First-principles data

OsTeSe (Pca2_1, no. 29) by r2SCAN => magnetic moment 0.00 μB/formula unit
CuAl2-type Sn2Fe by r2SCAN (remark: not the ground state) => total magnetic moment per formula unit 2.06 μB